DFT results

formula, symmetry, theory, result
Be7O6S, R3, r2SCAN+rVV10, total magnetic moment 0.00 μB/formula unit
Bi2MnScO6, C2/c, r2SCAN+U, total spin moment per formula unit 0.00 μB
Hf3CoRh2, P4/mmm, r2SCAN, total magnetic moment 0.00 μB per formula unit
CsNbN2, Fd-3m, HSE06, magnetic moment 0.00 μB/formula unit